Simulation summary

| Compound | Method | γ_int [J m⁻²] |
|---|---|---|
| TaRu on O-terminated diamond(001) | r²SCAN | -2.52 |
| Cd/Si(111) Schottky junction | r²SCAN | 0.78 |
| VPd₃/Ge(111) Schottky junction | r²SCAN | -0.27 |
| MgRh/SiGe(001) Schottky junction | r²SCAN | -0.53 |